crystal, symmetry, method, result
LiNi2FeO4 (lithium nickel iron oxide), "I4/mmm, no. 139", r²SCAN+U, crystallographic density D_x 5.65 g/cc; decomposition energy (negative if stable) 7 meV atom⁻¹
ThSbTe, "Immm, no. 71", rev-vdW-DF2, crystallographic density D_x 8.26 g/cc; decomposition energy (negative if stable) 73 meV atom⁻¹; electronic DOS g(E_F) 0.33 per eV per atom
ZrBeB (zirconium beryllium boride), "P63/mmc, no. 194", DFT (r2SCAN), crystallographic density D_x 5.24 g/cc; decomposition energy (negative if stable) 20 meV atom⁻¹; cohesive energy E_c 5.86 eV atom⁻¹; electronic DOS g(E_F) 0.36 per eV per atom
V3Fe3BeB2, P-62m, DFT-PBE, crystallographic density D_x 6.65 g/cc; decomposition energy (negative if stable) 34 meV atom⁻¹; cohesive energy E_c 5.69 eV atom⁻¹; electronic DOS g(E_F) 0.55 per eV per atom
K2MnBr6, I4/m, DFT (r2SCAN), crystallographic density D_x 3.73 g/cc; decomposition energy (negative if stable) -29 meV atom⁻¹; cohesive energy E_c 2.79 eV atom⁻¹
K-Ba-Mg-Pt compound K2BaMgPt, "P4/nmm, no. 129", DFT (r2SCAN), crystallographic density D_x 3.09 g/cc; decomposition energy (negative if stable) 24 meV atom⁻¹; cohesive energy E_c 2.65 eV atom⁻¹; electronic DOS g(E_F) 0.53 per eV per atom
LaBC2N2, "R-3m, no. 166", DFT (r2SCAN), crystallographic density D_x 3.17 g/cc; decomposition energy (negative if stable) 805 meV atom⁻¹; cohesive energy E_c 6.06 eV atom⁻¹
NaBe4P3, Amm2, r²SCAN+rVV10, crystallographic density D_x 2.12 g/cc; cohesive energy E_c 3.83 eV atom⁻¹
Mg2Ni6B (magnesium nickel boride), "Fm-3m, no. 225", DFT (r2SCAN), crystallographic density D_x 6.79 g/cc; decomposition energy (negative if stable) 6 meV atom⁻¹; cohesive energy E_c 4.40 eV atom⁻¹; electronic DOS g(E_F) 0.78 per eV per atom
CsZnCrSe3 (cesium zinc chromium selenide), "Cmcm, no. 63", r²SCAN+rVV10, crystallographic density D_x 5.22 g/cc; cohesive energy E_c 3.40 eV atom⁻¹
Zr2SnO6 (zirconium tin oxide), "P312, no. 149", DFT (r2SCAN), crystallographic density D_x 5.88 g/cc; cohesive energy E_c 6.48 eV atom⁻¹
CePt2Si2 (cerium platinum silicide), "P4/nmm, no. 129", DFT (r2SCAN), crystallographic density D_x 10.92 g/cc; decomposition energy (negative if stable) -92 meV atom⁻¹; cohesive energy E_c 6.11 eV atom⁻¹; electronic DOS g(E_F) 0.59 per eV per atom
MoSiC2, "P63mc, no. 186", DFT (r2SCAN), crystallographic density D_x 5.288 g/cc; mean nearest-neighbour (NN) spacing 1.929 Å; lattice parameter along the a axis 3.106 Å; unit cell dimension c 11.13 Å; mean Mo-site bond distance (CN = 4) 2.047 Å
Mg2TiF6, P42/mnm, DFT (r2SCAN), crystallographic density D_x 3.34 g/cc; decomposition energy (negative if stable) 53 meV atom⁻¹; cohesive energy E_c 5.08 eV atom⁻¹
NaCrTcO4 (sodium chromium technetium oxide), "Pm, no. 6", r²SCAN+U, crystallographic density D_x 4.63 g/cc; decomposition energy (negative if stable) 17 meV atom⁻¹
Mg6ZnMnO8, P4/mmm, r²SCAN+U, crystallographic density D_x 4.25 g/cc; decomposition energy (negative if stable) 26 meV atom⁻¹
Y9C4OI8, Pmmn, r²SCAN+rVV10, crystallographic density D_x 5.18 g/cc; decomposition energy (negative if stable) -2 meV atom⁻¹; cohesive energy E_c 5.27 eV atom⁻¹; electronic DOS g(E_F) 0.23 per eV per atom
Mg3(O2)4, "R-3m, no. 166", r²SCAN+rVV10, crystallographic density D_x 2.82 g/cc; decomposition energy (negative if stable) 246 meV atom⁻¹; cohesive energy E_c 4.00 eV atom⁻¹
Os-Ga compound OsGa3, "P42/mnm, no. 136", DFT-PBE, crystallographic density D_x 9.04 g/cc; decomposition energy (negative if stable) -144 meV atom⁻¹; cohesive energy E_c 4.32 eV atom⁻¹
K2CrF6 (potassium chromium fluoride), "Fm-3m, no. 225", DFT-PBE, crystallographic density D_x 2.73 g/cc; decomposition energy (negative if stable) -39 meV atom⁻¹; cohesive energy E_c 4.17 eV atom⁻¹
LiAg3Ru2O6 (lithium silver ruthenium oxide), "C2/m, no. 12", DFT-PBE, crystallographic density D_x 6.85 g/cc; decomposition energy (negative if stable) 22 meV atom⁻¹; cohesive energy E_c 4.25 eV atom⁻¹; electronic DOS g(E_F) 0.24 per eV per atom
Ba2BiScO6 (barium bismuth scandium oxide), "R-3, no. 148", DFT-PBE, crystallographic density D_x 6.86 g/cc; decomposition energy (negative if stable) -69 meV atom⁻¹; cohesive energy E_c 5.32 eV atom⁻¹
TlPbOF, "Pmc21, no. 26", r²SCAN+rVV10, crystallographic density D_x 9.25 g/cc; decomposition energy (negative if stable) 33 meV atom⁻¹; cohesive energy E_c 3.85 eV atom⁻¹
Ba2Pt, Pnma, DFT (LDA), crystallographic density D_x 6.49 g/cc; electronic DOS g(E_F) 0.43 per eV per atom